Within DFT (r2SCAN), Ga₂PdRh₄Sc (P4/mmm, No. 123) is found to have a principal EFG component V_zz at the Pd site of 0.27 ×10²¹ V/m², an asymmetry parameter η of the Pd EFG tensor of 0.00, an absolute value of the nuclear quadrupole coupling constant of palladium of 4.23 MHz and a Pd NQR frequency ν_NQR (highest line) of 1.27 MHz.
A neutral Co vacancy in Nb4CoSi (P4/mcc) (Co-rich) was studied in DFT (r2SCAN), where its unrelaxed formation energy E_f equals 2.65 eV and its total magnetic moment change ΔM equals 0.0 μ_B.
Within DFT (r2SCAN), Au₂AgSr₂ (P4/mbm, No. 127) (remark: elastically unstable) is found to have a calculated density of 8.28 g cm⁻³.
Within DFT (r2SCAN), the (0001) surface of Fe2Ir3 (R-3m) is found to have a surface energy σ of 1.79 J/m^2.
Within DFT (r2SCAN), Pt₄Ru (I4/m, No. 87) is found to have a worst-axis ρ_0λ of 7.45 ×10⁻¹⁶ Ω m² and a spin polarisation of the current of 9 %.
the 2D heterostructure HfSe₃/MoTeS was studied in r2SCAN+rVV10, where its interlayer adhesion energy equals 17.6 meV/Å², its interlayer separation equals 3.42 Å and its interfacial dipole equals -0.105 eV.
AuNiSe₂ (P6₃/mmc, No. 194) was studied in hybrid DFT (HSE06), where its largest unsigned sphere-projected magnetic moment among nickel sites equals 1.14 μ_B.
Within r2SCAN+U, V₂NiO₅ (Cc, No. 9) is found to have an enthalpy of formation of -2.14 eV atom⁻¹.
LaAuGa2 (Cmcm) was studied in DFT (r2SCAN), where its bare conduction-electron plasma energy E_p equals 3.30 eV, its lowest bare plasma energy over all polarisations equals 3.05 eV, its lowest volume plasmon energy E_p equals 12.61 eV, its solar absorptance α_s (opaque) equals 40 %, its visible light transmission (VLT) through a 10 nm film equals 17 % and its width of the hyperbolic frequency range equals 0.00 eV.
the cubic SrPd₂(110)/cubic ZnSe(110) interface was studied in r2SCAN+rVV10 (remark: this method failed a lab check: work of separation), where its ideal work of separation equals 1.45 J/m^2.
Within r2SCAN and HSE06, MgCuP₂O₇ (P-1, No. 2) is found to have a highest infrared-active longitudinal optical mode frequency of 1266 1/cm.
Within HSE06+SOC, the Al₀.₂₅In₀.₇₅As/AlSb₀.₅₆₂₅As₀.₄₃₇₅ heterojunction on a (110) InP substrate is found to have a barrier height for electrons going from Al0.25In0.75As to AlSb0.5625As0.4375 of 0.598 eV, a barrier height for holes going from Al0.25In0.75As to AlSb0.5625As0.4375 of -0.099 eV, a computed band gap of Al0.25In0.75As of 0.900 eV and a computed band gap of AlSb0.5625As0.4375 of 1.399 eV.
In2AsP (P-4m2) was studied in DFT (r2SCAN), where its net magnetic moment μ equals 0.00 μB/atom.
Within r2SCAN with HSE06 band edges, aluminum on the germanium site (AlGe) in Ge₃Si₁₃ (P1, No. 1) (site 1a at 0.5 0.82 0.06) is found to have a (-1/0) level relative to the valence band maximum of 0.03 eV and a (-1/0) level's depth below the conduction band minimum of 1.07 eV.
BiMnBr5 (C2/c) was studied in hybrid DFT (HSE06), where its largest unsigned sphere-projected magnetic moment among manganese sites equals 4.43 μ_B.
Within r2SCAN+rVV10 with HSE06 band edges, the graphite–monolayer WSSe (Se side down) interface (remark: this method failed a lab check: a barrier's change between two contacts, against spectra) is found to have an n-SBH of 1.188 eV and a p-SBH of 0.742 eV.